Computed values

- Ag$_{4}$NbPt (P2/m): HSE06 hybrid DFT volume of the conventional unit cell (Z = 1) 102.0 Å³
- MnO$_{5}$Zn$_{4}$ (Cm): r2SCAN+U volume of the conventional unit cell 484.4 Å³, number of atoms in the cell 40